First-principles data

Calculations on orthorhombic Au5Mg2Rh [No. 55] with r2SCAN meta-GGA yield a formation energy of -0.41 eV/atom.

With r²SCAN+rVV10, we obtain for orthorhombic C6HF3N4 [No. 19] a formation energy of -0.32 eV/atom.

With DFT (PBEsol), we obtain for Hg2Zn3SSe4 [R3m] a formation energy of -0.47 eV/atom.

Calculations on CaLiPb [I4/mmm] with OFR2 yield a formation energy of -0.44 eV/atom.

Calculations on trigonal Mg3Se5TeZn3 [No. 156] with r2SCAN meta-GGA yield a formation energy of -1.09 eV/atom.

Calculations on orthorhombic LaTiO3 [Pnma] with r2SCAN meta-GGA yield a formation energy of -3.50 eV/atom.

Calculations on tetragonal AsGaPd2Sr [No. 129] with r2SCAN meta-GGA yield a formation energy of -0.81 eV/atom.

With r2SCAN meta-GGA, we obtain for Li2AgUSe4 [P2/m] a formation energy of -1.15 eV/atom.

Calculations on rhombohedral Cd3SeSnTe3 [No. 160] with MACE-MPA-0 (machine-learned potential) yield a formation energy of -0.35 eV/atom.

Calculations on monoclinic BeCeRbSe3 [No. 11] with r²SCAN+rVV10 yield a formation energy of -1.58 eV/atom.

With r2SCAN meta-GGA, we obtain for CoCu4Ag4 [I4/mmm] (remark: not the ground state) a formation energy of 0.19 eV/atom.

With DFT-LDA, we obtain for cubic CoRhSnZn [No. 216] (remark: doubtful: it includes the strain energy of another functional's geometry) a formation energy of -0.27 eV/atom.

Calculations on monoclinic C12H8CuN2O4 [No. 9] with r²SCAN+rVV10 yield a formation energy of -0.26 eV/atom.

With r²SCAN+rVV10, we obtain for PuTeO5 [Pbcm] a formation energy of -2.09 eV/atom.

Calculations on monoclinic C6Cl3F3 [No. 15] with r²SCAN+D3(BJ) yield a formation energy of -0.55 eV/atom.

Calculations on orthorhombic AgIn4Sr [No. 63] with r2SCAN meta-GGA yield a formation energy of -0.35 eV/atom.

With r2SCAN meta-GGA, we obtain for orthorhombic Al3Cu2NiScZr2 [No. 38] a formation energy of -0.56 eV/atom.

Calculations on a random substitutional alloy of BaxSr1−xMoO4 (x = 0.9) [No. 88] with r2SCAN meta-GGA yield a formation energy of -2.76 eV/atom.

With r2SCAN meta-GGA, we obtain for ZrFe2Co6Al3 [Immm] a formation energy of -0.39 eV/atom.

With DFT (PBEsol), we obtain for tetragonal ordered HgSe0.5Te0.5 [No. 122] a formation energy of -0.17 eV/atom.

Calculations on tetragonal BeHgTe4Zn2 [No. 82] with r2SCAN meta-GGA yield a formation energy of -0.43 eV/atom.

Calculations on MnFeB6 [P-6m2] with r2SCAN meta-GGA yield a formation energy of -0.11 eV/atom.

Calculations on tetragonal PuRh2Si2 [No. 139] with r2SCAN meta-GGA yield a formation energy of -1.05 eV/atom.

With r²SCAN+rVV10, we obtain for monoclinic C6H8O4Zn [No. 13] a formation energy of -0.62 eV/atom.